According to r²SCAN+D3(BJ)-ATM, an ultrathin sheet of WSTe [R3m, #160] (4 layers) has an energy of cleavage of 0.54 J/m^2.
According to r²SCAN+D3(BJ), an ultrathin sheet of 2H β-gallium monoselenide (3 layers) has an energy of cleavage of 0.26 J/m^2.
According to rev-vdW-DF2, an ultrathin sheet of α-germanium(II) selenide [Pnma, #62] (5 layers) has an energy of cleavage of 0.50 J/m^2.
At the LDA level, a sheet of GeBiSbTe4 [R3m] (1 layer) shows an energy of cleavage of 0.34 J/m^2.
According to rVV10, an ultrathin sheet of MoSTe [R3m, #160] (2 layers) has an energy of cleavage of 0.67 J/m^2.
At the PBEsol level, an ultrathin sheet of 1T-TiSSe [P3m1, #156] (5 layers) (remark: doubtful: it includes the strain energy of another functional's geometry) shows an energy of cleavage of 0.10 J/m^2.
At the PBE+D3(BJ) level, an ultrathin sheet of VS2 (vanadium(IV) sulfide) [P-3m1, #164] (4 layers) shows an energy of cleavage of 0.65 J/m^2.
At the PBE+D3(BJ) level, an ultrathin sheet of shcherbinaite (vanadia) (2 layers) shows an energy of cleavage of 0.43 J/m^2.
At the rev-vdW-DF2 level, an ultrathin sheet of WTaS4 [Cm, #8] (1 layer) shows an energy of cleavage of 0.51 J/m^2.
At the LDA level, a sheet of BiSb3S3Te3 [Cm] (2 layers) shows an energy of cleavage of 0.41 J/m^2.
According to PBE+D3(BJ), an ultrathin sheet of SiSSe [P3m1, #156] (1 layer) has an energy of cleavage of 0.37 J/m^2.
At the CHGNet 0.3.0+D3(BJ) (machine-learned potential) level, an ultrathin sheet of MoSSe [Pnma, #62] (3 layers) shows an energy of cleavage of 0.52 J/m^2.